triclinic In9As8N in P1, #1 was studied in HSE06 hybrid DFT, where its calculated band gap equals 0.00 eV.

C16H11ClOSe in P-1 was studied in HSE06 hybrid DFT, where its calculated band gap equals 3.67 eV.